First-principles data

| Compound | Space group | Case | Functional | Remark | Result |
|---|---|---|---|---|---|
| Rb<sub>2</sub>BeF<sub>4</sub> | Pnma, no. 62 | hole transport | r2SCAN + spin-orbit coupling | The holes are so heavy that they may hop rather than move in bands, which the calculation assumes | highest power factor over relaxation time (300 K) 5.3 ×10¹⁰ W/(m K² s); highest power factor over relaxation time (600 K) 4.4 ×10¹⁰ W/(m K² s); highest power factor over relaxation time (900 K) 3.8 ×10¹⁰ W/(m K² s) |
| Sc2Fe5ZnB2 | P4/mbm | - | r²SCAN | - | electrons per atom (filled shells, B 2p) 2.8; band centre from the Fermi level (filled shells, B 2p) -3.83 eV |
| MgAuP | P3m1, no. 156 | - | r²SCAN | - | elastic constant (C11) 118 GPa; elastic constant (C12) 75.5 GPa; elastic constant (C13) 29.1 GPa; elastic constant (C33) 170 GPa; elastic constant (C44) 7.2 GPa; elastic constant (C14) 1.1 GPa |
| ScZnGaAl | Pmmm, no. 47 | - | r²SCAN | - | electrons per atom (filled shells, Sc 3d) 2.2; band centre from the Fermi level (filled shells, Sc 3d) -1.89 eV; electrons per atom (filled shells, Zn 3d) 9.9; band centre from the Fermi level (filled shells, Zn 3d) -7.52 eV; electrons per atom (filled shells, Ga 4s) 1.2; band centre from the Fermi level (filled shells, Ga 4s) -6.58 eV |
| BaSr<sub>2</sub>MnSe<sub>4</sub> | Cmcm, no. 63 | - | HSE06 | - | electronic permittivity 4.98; refractive index 2.23; birefringence 0.026; reflectance below the gap 0.145; electronic polarisability 32.6 Å³ per formula unit |
| ScBr<sub>2</sub>Cl | C2/m, no. 12 | - | r2SCAN+rVV10 | - | quadrupole coupling size (Br) 94.8 MHz; highest NQR line (Br) 47.7 MHz; field gradient Vzz (Cl) -5.50 ×10²¹ V/m²; field gradient's asymmetry (Cl) 0.37; quadrupole coupling size (Cl) 10.9 MHz; highest NQR line (Cl) 5.56 MHz |
| Cd<sub>2</sub>SnSiAs<sub>4</sub> | I-4, no. 82 | hole transport | HSE06 + spin-orbit coupling | - | Seebeck coefficient at 600 K (doping 1e+18 per cm³) 580 μV/K; Seebeck coefficient at 600 K (doping 1e+19 per cm³) 385 μV/K; Seebeck coefficient at 600 K (doping 1e+20 per cm³) 209 μV/K; Seebeck coefficient at 600 K (doping 1e+21 per cm³) 85 μV/K |
| Rb<sub>2</sub>S<sub>5</sub> | P2<sub>1</sub>2<sub>1</sub>2<sub>1</sub>, no. 19 | - | r2SCAN+rVV10 | - | bulk over shear modulus 1.96; longitudinal sound speed 3.12 km/s; transverse sound speed 1.72 km/s; mean sound speed 1.91 km/s; Debye temperature 188 K; minimum lattice thermal conductivity 0.40 W/(m K) |